Simulation summary

[r²SCAN] Ruddlesden-Popper Ca3Ru2O7: unit cell volume (48 atoms) = 579.8 Å³, volume per atom = 12.08 Å³
[r²SCAN] trigonal Sc2In4O9 (space group P-3c1): unit cell volume (Z = 2) = 372.3 Å³
[r²SCAN] hexagonal MgCuP (space group P63mc): unit cell volume (Z = 2) = 88.84 Å³, volume per atom = 14.81 Å³
[MACE-MPA-0 (machine-learned potential)] rhombohedral PbC (space group R-3m) (remark: doubtful: it relaxed to a cell whose proportions differ from the given one's by over 8%): unit cell volume (hexagonal axes) = 273.4 Å³, number of formula units Z = 6
[PBEsol] antifluorite Rb2S (space group Fm-3m): unit cell volume = 453.0 Å³, number of atoms in the cell = 12
[rigid-ion Morse (force field)] triclinic Sc4SiGe3O14 (space group P1): unit cell volume = 269.4 Å³, number of formula units Z = 1, volume per atom = 12.25 Å³
[r²SCAN] tetragonal Sr8TiSb (space group P4/nmm): unit cell volume (20 atoms) = 974.8 Å³
[r2SCAN+rVV10] monoclinic Zr2CoNi (space group P21/m): unit cell volume = 128.8 Å³, number of atoms in the cell = 8
[PBEsol] monoclinic LaZnIn (space group C2/m): unit cell volume (12 atoms) = 292.4 Å³
[PBEsol] cubic ordered MgHf0.75Zr0.25RhGa (space group P-43m): unit cell volume = 263.9 Å³, number of atoms in the cell = 16, volume per atom = 16.50 Å³
[HSE06] rhombohedral MnCo4Te6 (space group R-3) (remark: not the ground state; doubtful): unit cell volume (hexagonal axes, 33 atoms) = 698.5 Å³, volume per atom = 21.17 Å³
[HSE06] rhombohedral CaTi(BO3)2 (space group R-3): unit cell volume (hexagonal axes, Z = 3) = 313.8 Å³
[r²SCAN] monoclinic RbZn2I5 (space group C2): unit cell volume (Z = 2) = 673.3 Å³, volume per atom = 42.08 Å³
[HSE06] rhombohedral LiIrGe2O6 (space group R3): unit cell volume (hexagonal axes) = 285.8 Å³, number of atoms in the cell = 30
[r²SCAN] LiCaAu (space group F-43m): unit cell volume = 310.9 Å³, number of formula units Z = 4
[PBEsol] rock-salt BaO (space group Fm-3m): unit cell volume = 165.4 Å³, number of formula units Z = 4